First-principles data

formula & space group & case & functional & remark & result \\
\hline
NiCu$_{2}$Al$_{2}$ & #166 & - & PBEsol+DMFT & - & long-time d-shell moment in the paramagnet (maximum over sites) 0.214 μB; instantaneous d-shell moment (maximum over sites) 0.986 μB \\
NiAu$_{3}$As$_{8}$ & #148 & - & PBEsol+DMFT & - & long-time d-shell moment in the paramagnet (maximum over sites) 0.077 μB; instantaneous d-shell moment (maximum over sites) 1.037 μB \\
FeCo$_{3}$Pd$_{3}$ & #8 & - & PBEsol+DMFT & - & long-time d-shell moment in the paramagnet (maximum over sites) 2.630 μB; instantaneous d-shell moment (maximum over sites) 2.840 μB \\
Ti2AlC MAX phase & P63/mmc & -1% uniaxial strain along [0001] & PBEsol+DMFT & - & long-time d-shell moment in the paramagnet (maximum over sites) 0.020 μB; instantaneous d-shell moment (maximum over sites) 1.554 μB; quasiparticle mass renormalisation 1.102 \\
Fe$_{2}$CoPdNi$_{4}$ & #123 & - & PBEsol+DMFT & - & long-time d-shell moment in the paramagnet (maximum over sites) 2.636 μB; instantaneous d-shell moment (maximum over sites) 2.814 μB \\
Ba$_{2}$FeBiO$_{6}$ & #225 & - & PBEsol+DMFT & not the ground state & long-time d-shell moment in the paramagnet (maximum over sites) 3.393 μB; instantaneous d-shell moment (maximum over sites) 3.594 μB \\
NiRhPdGa & #216 & - & PBEsol+DMFT & - & long-time d-shell moment in the paramagnet (maximum over sites) 0.751 μB; instantaneous d-shell moment (maximum over sites) 1.167 μB \\
BaSrCaFeO$_{6}$ & #131 & - & PBEsol+DMFT & - & long-time d-shell moment in the paramagnet (maximum over sites) 2.643 μB; instantaneous d-shell moment (maximum over sites) 2.948 μB \\
VTiAs$_{2}$ & #26 & - & PBEsol+DMFT & - & long-time d-shell moment in the paramagnet (maximum over sites) 0.895 μB; instantaneous d-shell moment (maximum over sites) 2.074 μB; quasiparticle mass renormalisation 1.845 \\
WRh$_{3}$ & #194 & - & PBEsol+DMFT & - & long-time d-shell moment in the paramagnet (maximum over sites) 0.071 μB; instantaneous d-shell moment (maximum over sites) 1.277 μB; quasiparticle mass renormalisation 1.146 \\
MgMnCo$_{2}$ & #123 & - & PBEsol+DMFT & - & long-time d-shell moment in the paramagnet (maximum over sites) 2.827 μB; instantaneous d-shell moment (maximum over sites) 3.171 μB \\
TaVGe & P4/nmm & - & PBEsol+DMFT & - & long-time d-shell moment in the paramagnet (maximum over sites) 0.106 μB; instantaneous d-shell moment (maximum over sites) 1.807 μB; quasiparticle mass renormalisation 1.123 \\
Sr$_{3}$ZrFe$_{2}$O$_{9}$ & #123 & - & PBEsol+DMFT & - & long-time d-shell moment in the paramagnet (maximum over sites) 3.782 μB; instantaneous d-shell moment (maximum over sites) 3.938 μB \\
Co$_{4}$Cu$_{5}$ & #139 & fixed Co$_{4}$Pt$_{5}$ cell & PBEsol+DMFT & - & long-time d-shell moment in the paramagnet (maximum over sites) 1.672 μB; instantaneous d-shell moment (maximum over sites) 1.882 μB \\
FeMn$_{4}$CoPt$_{4}$ & #38 & - & PBEsol+DMFT & - & long-time d-shell moment in the paramagnet (maximum over sites) 3.809 μB; instantaneous d-shell moment (maximum over sites) 3.929 μB \\
alpha-Co & #194 & - & PBEsol+DMFT & - & long-time d-shell moment in the paramagnet (maximum over sites) 0.675 μB; instantaneous d-shell moment (maximum over sites) 1.597 μB; quasiparticle mass renormalisation 2.066 \\
Mg3MnO4 & Cmmm & neutral Mg vacancy (site 2 of 2), 32-atom cell & PBEsol+DMFT & - & long-time d-shell moment in the paramagnet (maximum over sites) 4.830 μB; instantaneous d-shell moment (maximum over sites) 4.846 μB \\
V$_{3}$WFe$_{2}$ & #123 & fixed Ta$_{3}$WFe$_{2}$ cell & PBEsol+DMFT & - & long-time d-shell moment in the paramagnet (maximum over sites) 1.072 μB; instantaneous d-shell moment (maximum over sites) 2.078 μB; quasiparticle mass renormalisation 2.263 \\
NbMoMgC & #164 & - & PBEsol+DMFT & - & long-time d-shell moment in the paramagnet (maximum over sites) 0.146 μB; instantaneous d-shell moment (maximum over sites) 1.760 μB; quasiparticle mass renormalisation 1.114 \\
Rh$_{6}$Cu$_{3}$Sn$_{2}$Si & #71 & - & PBEsol+DMFT & - & long-time d-shell moment in the paramagnet (maximum over sites) 0.064 μB; instantaneous d-shell moment (maximum over sites) 1.155 μB; quasiparticle mass renormalisation 1.130 \\
TiTaMo$_{2}$O$_{6}$ & #146 & fixed TiVMo$_{2}$O$_{6}$ cell & PBEsol+DMFT & - & long-time d-shell moment in the paramagnet (maximum over sites) 1.470 μB; instantaneous d-shell moment (maximum over sites) 2.054 μB \\
BaPdO$_{3}$ & #186 & - & PBEsol+DMFT & - & long-time d-shell moment in the paramagnet (maximum over sites) 0.027 μB; instantaneous d-shell moment (maximum over sites) 1.109 μB \\
full-Heusler ZrCo$_{2}$Ga & - & - & PBEsol+DMFT & - & long-time d-shell moment in the paramagnet (maximum over sites) 0.392 μB; instantaneous d-shell moment (maximum over sites) 1.440 μB; quasiparticle mass renormalisation 1.750 \\
PdNi$_{5}$ & #164 & $\mathrm{Pt_{Ni}}$ (site 3 of 3), Pt doping level: 20% & PBEsol+DMFT & - & long-time d-shell moment in the paramagnet (maximum over sites) 0.486 μB; instantaneous d-shell moment (maximum over sites) 1.060 μB \\